Computed values

orthorhombic MoFe3 in Cmcm, no. 63 by EAM (force field) → unit cell volume 201.5 Å³, number of formula units Z 4
SnCd4Se2Te3 in R3m by DFT (r2SCAN) → cell volume (hexagonal axes, Z = 3) 799.7 Å³